First-principles data

* Sr7Tl3N2 in Cmmm, #65, gap: HSE06: an index that was given by hand (remark: with an index that was given by hand) best focus (BF) difference between two pitches on the photomask 16.4 nm, thickness giving an optical density (OD) of 3 at a wavelength of 193 nm 92 nm, contrast for dense lines and spaces on the mask 95.4 %, index of refraction of the film at 193 nm 0.85, film extinction coefficient at 193 nm 1.23
* SmIrSb in Pnma, gap: HSE06: an index that was given by hand (remark: with an index that was given by hand) best focus (BF) difference between two pitches on the photomask 10.4 nm, thickness giving an optical density (OD) of 3 at a wavelength of 193 nm 52 nm, contrast for dense lines and spaces on the mask 92.9 %, index of refraction of the film at 193 nm 1.30, film extinction coefficient at 193 nm 2.10